DFT results

compound	symmetry	method	valence band complexity factor Nv*K* from HSE06	mh* in the lightest direction (HSE06) [m0]	maximum effective mass of holes over all directions with the HSE06 hybrid functional [m0]	smallest HSE06-calculated vertical energy distance from the hole band to the next band near the VB edge [eV]	assured hole Fermi surface complexity factor (HSE06)	assured hole DOS mass mdh calculated with the HSE06 hybrid functional [m0]
BeSi4C4	R3m	DFT-HSE06	4.6	0.24	3.30	0.33	4.6	1.73